1. MoSeTe/BiI3 vdW heterojunction: r²SCAN+rVV10 E_bind 12.24 meV/Å^2, d_int 3.858 Å, interfacial dipole -0.004 eV
2. NbNi4Pd (space group F-43m, cubic): DFT (r2SCAN) λ_dip (reflectance) 560 nm, R_min at the reflectivity dip 59 %
3. Zr3TaC4 (space group Pm-3m, cubic): DFT (r2SCAN) cell volume per atom 12 Å^3/atom
4. Cu6Zn8Si (space group R-3, rhombohedral): DFT (r2SCAN) σ_abs/V for a small spherical nanoparticle in water at λ = 400–700 nm 17 μm²/μm³, σ_abs/V for a small spherical nanoparticle in water at λ = 700–1350 nm 3.6 μm²/μm³
5. Ag(001)/YTaO4(010): r²SCAN+rVV10 (remark: this method failed a lab check: a work of adhesion's change between two substrates) ideal work of separation 0.55 J m⁻², interfacial work of adhesion (bounded above by 2γ of the metal) 0.55 J m⁻², Young's contact angle 125 deg
6. K2HgSiTe4 (space group I-42m, tetragonal), +1.5% uniaxial strain along [001], other dimensions held: hybrid DFT (HSE06) computed smallest direct gap 1.717 eV, strain energy per atom 1.193 meV per atom, uniaxial normal stress (compression negative) 0.779 GPa
7. melt-quenched amorphous (SiO2)0.684(Y2O3)0.243(Al2O3)0.072: r²SCAN+rVV10 (remark: a learned potential made the glass) electronic dielectric constant 2.89, static permittivity εs 9.36
8. BeAl2O4 (space group Pnma): DFT (r2SCAN) ΔHf -3.2 eV per atom [observed: formation enthalpy = -2300.8 kJ/mol (chrysoberyl, 298.15 K)]
9. Fm-3m HoAs(100) on F-43m InSb(100): r²SCAN+rVV10 minimum interfacial distance 2.72 Å, interfacial dipole -0.361 eV
10. D03 Ta3W, F_i: DFT (r2SCAN) binding energy for single-F insertion 0.99 eV, relaxation volume Ω_rel of an interstitial fluorine atom 10.3 Å^3, total magnetic moment of the cell with one extra F atom relative to the pristine cell 0.00 Bohr magnetons
11. TiNbWN3 (space group P-6, hexagonal), neutral Vac_N, 36-atom cell: hybrid DFT (HSE06) D(E) averaged from about 0.4 eV below to about 0.4 eV above EF 0.135 states/eV per atom
12. Ba2CaCu2HgO6 (space group P4/mmm): DFT (r2SCAN) ΔHf -1.9 eV per atom